* tetragonal AgYCa2 (110) surface [P4mm], 7.7 Å film: GGA-PBEsol work function 2.9 eV
* CoPtCu6 [P-6m2]: r²SCAN density of states within about 0.2 eV of the Fermi level 0.500 states/eV per atom, spin polarisation near the Fermi level -37.69 %, shear modulus (Hill average) 51.35 GPa, Young's modulus (Hill average) 140.2 GPa, elastic constant C11 255.6 GPa, elastic constant C12 166.1 GPa
* orthorhombic Mo4VNb3 [Pmmm]: r²SCAN elastic constant (C44) 122 GPa, elastic constant (C55) 55.2 GPa, elastic constant (C66) 49.9 GPa
* orthorhombic strontium hafnate (001)/α-Ge3N4(10-10): r2SCAN+rVV10 work of separation 1.94 J/m², shortest distance across 1.71 Å, interface dipole 0.245 eV
* triclinic C10H13Cl2NO4 [P-1]: r2SCAN+rVV10 shifted to the HSE06 gap refractive index at 589 nm (at 36° from a) 1.63, refractive index at 589 nm (at 18° from c) 1.83, refractive index at 589 nm (at 25° from b) 2.24
* K2In2B2P4O16(OH)2 [P-1]: HSE calculated least direct gap 6.34 eV, calculated band gap with spin-orbit coupling 6.32 eV
* monoclinic ordered Rb0.5Na0.5BiO2 [C2]: r²SCAN distance to the next valence band 0.61 eV
* triclinic PtNi7Si8 (1-10) surface [P-1], no spin: r²SCAN work function 4.5 eV
* orthorhombic InAgF4 [Cmmm]: r²SCAN (remark: has imaginary modes) most imaginary phonon frequency -21 cm-1, highest phonon frequency 572 cm-1, highest longitudinal phonon frequency at gamma 572 cm-1
* MgO [Pm-3m], at 12 GPa: r²SCAN hole mass (harmonic mean over directions) 1.069 m_e
* CaNiGe [P4/nmm]: r²SCAN phonon-limited resistivity at 300 K 35 μΩ cm
* monoclinic PbRaI4 [C2/m]: r2SCAN shifted to the HSE06 gap + SOC refractive index at 589 nm (at 19° from a) 2.26, refractive index at 589 nm (at 14° from c) 2.33, refractive index at 589 nm (along b) 2.40
* Zr5N2 [C2/c], (100) surface, ending in Zr over N: r²SCAN tensile surface stress averaged over directions 1.6 N/m
* hexagonal V2Ti3Si3 [P6_3/mcm]: GGA-PBEsol mean energy of a set of vacancies 2.78 eV
* hexagonal Ca4OCl6 [P6_3mc], holes: r2SCAN + SOC (remark: The holes are so heavy that they may hop rather than move in bands, which the calculation assumes) Seebeck coefficient at 300 K (doping 1e+18 per cm³) 740 μV/K, Seebeck coefficient at 300 K (doping 1e+19 per cm³) 542 μV/K, Seebeck coefficient at 300 K (doping 1e+20 per cm³) 345 μV/K, Seebeck coefficient at 300 K (doping 1e+21 per cm³) 159 μV/K
* Sc3Si5/silicon(100) stack, with Te segregation: r2SCAN with HSE06 band edges (remark: this method failed its lab check) electron barrier 0.07 eV, hole barrier 1.05 eV
* Pmmn Cu3Al(001) on Pnna GeAsSe(001): r2SCAN+rVV10 shortest distance across 2.41 Å, interface dipole 0.26 eV
* CrMnFe [I4mm]: r²SCAN states at the Fermi level 0.42 per eV per atom
* rhombohedral V2TaScO6 [R3]: r2SCAN+U bulk over shear modulus 2.37, longitudinal sound speed 6.71 km/s, transverse sound speed 3.49 km/s, mean sound speed 3.90 km/s, Debye temperature 518 K, minimum lattice thermal conductivity 1.5 W/(m K)
* hexagonal Mn12Ca2P7 [P-6]: r²SCAN energy of formation -0.7 eV/atom
* BaAu2Zn [Pnma]: r²SCAN mean Bader basin volume (Ba) 25.5 Å³, mean Bader basin volume (Au) 26.9 Å³, mean Bader basin volume (Zn) 15.6 Å³
* TlB3O6 [C2]: r²SCAN energy of formation -2.1 eV/atom
* Cs3K3Sb2 [R-3m]: SG4 volume 56 Å³/atom
* K4ZnBi2 [C2221]: r2SCAN+rVV10 calculated band gap 0.9 eV
* monoclinic PuTl2KBr6 [P2_1/c]: r2SCAN+U energy above hull 18 meV/atom, density 5.25 g/cm³
* monoclinic VP5O15 [P2_1/m]: r2SCAN+rVV10 shear modulus 15.7 GPa, Young's modulus 39.5 GPa, Poisson ratio 0.26, density 2.59 g/cm³, hydrostatic bulk modulus 23.4 GPa, universal anisotropy index 4.1
* amorphous Fe64Y13B23 (at.%): r²SCAN (remark: a learned potential made the glass) harmonic heat capacity (500 K) 0.473 J/(g K), harmonic heat capacity (600 K) 0.481 J/(g K)
* tetragonal La5As4Se [I4/mmm]: r2SCAN+rVV10 shear modulus 43.7 GPa, Young's modulus 109 GPa, Poisson ratio 0.25, density 6.11 g/cm³, hydrostatic bulk modulus 73.1 GPa, universal anisotropy index 1.0
* okayamalite (Ca2SiB2O7): r²SCAN percent change of axes for 1 percent of volume (a) 0.29, percent change of axes for 1 percent of volume (c) 0.42
* fülöppite Pb3Sb8S15: r2SCAN+rVV10 energy above hull 0.0 meV/atom, cohesive energy 3.40 eV/atom, density 5.11 g/cm³, formation energy with spin-orbit coupling -0.374 eV/atom; vs experiment: density = 5.22 g/cm³ (fülöppite, measured specific gravity)
* monoclinic YBS3 [P2_1/c], at 600 K: r²SCAN lattice thermal conductivity 1.3 W/(m K), isotopically pure lattice thermal conductivity 1.3 W/(m K), lattice thermal conductivity in 100 nm grains 1.1 W/(m K), lattice thermal diffusivity 0.63 mm²/s, isochoric heat capacity 2.00 MJ/(m³ K), heat capacity weighted anharmonic linewidth percent of frequency 3.9
* rhombohedral Pb3WS4Se4 [R3m], on the lattice of WSn3S4Se4: GGA-PBEsol density of states within about 0.4 eV of the Fermi level 0.502 states/eV per atom